Simulation summary

With DFT (r2SCAN), we obtain for Ge1 Mn1 Sc2 Si1 (C2/m) a volume of the conventional unit cell (20 atoms) of 350.6 Å³ and a volume per atom of 17.53 Å³.
With DFT-PBE, we obtain for RhCo2 intermetallic (P-3m1) a cell volume of 36.73 Å³ and a number of atoms in the cell of 3.
With BEEF-vdW, we obtain for chalcopyrite copper indium diselenide a unit-cell volume (16 atoms) of 418.6 Å³.
With PW91, we obtain for ordered SrTi0.5Zr0.5O3 (P4/mmm) a unit-cell volume (10 atoms) of 134.7 Å³.
With DFT (LDA), we obtain for SiGe7 (P-43m) a cell volume (8 atoms) of 172.1 Å³.
With DFT-PBE, we obtain for Nb2CGa MAX phase a cell volume V of 116.5 Å³ and a number of formula units Z of 2.
With DFT (r2SCAN), we obtain for Nb3W4Mo (P4mm) a cell volume of 132.5 Å³, a number of atoms in the cell of 8 and a volume per atom of 16.57 Å³.
Calculations on Co6RhPt (P4/mmm) with DFT (r2SCAN) yield a cell volume of 96.48 Å³ and a number of atoms in the cell of 8.
With DFT (r2SCAN), we obtain for Hf3Co2Ru intermetallic (P-3m1) a conventional cell volume of 97.86 Å³ and a number of formula units Z of 1.
Calculations on lead tin oxide (PbSnO2) (I-4m2) with PBE+D3(BJ) yield a conventional cell volume of 604.2 Å³ and a number of formula units Z of 8.
Calculations on Ru4Co4Au intermetallic (I4/mmm) with DFT-PBEsol yield a cell volume V of 222.2 Å³ and a number of atoms in the cell of 18.
With PET-OMat-S+D3(BJ) (machine-learned potential), we obtain for Hf1 O3 Te1 Zr1 (Pmm2) (remark: doubtful: it relaxed to a cell whose proportions differ from the given one's by over 8%) a volume of the unit cell of 104.0 Å³ and a number of formula units Z of 1.
Calculations on Ir4Ga3Si (P4/mmm) with DFT (r2SCAN) yield a cell volume (Z = 1) of 110.1 Å³.
With vdW-DF3-opt2, we obtain for zirconium titanium telluride (ZrTi2Te6) (P-31m) a cell volume V of 248.6 Å³ and a number of atoms in the cell of 9.
Calculations on Sr2CaSn3O9 (Pm) with rigid-ion Morse (force field) yield a cell volume of 781.6 Å³, a number of atoms in the cell of 60 and a volume per atom of 13.03 Å³.
With PBE+D3(BJ), we obtain for InVP2Br2 (P-6m2) a unit cell volume of 137.0 Å³ and a number of formula units Z of 1.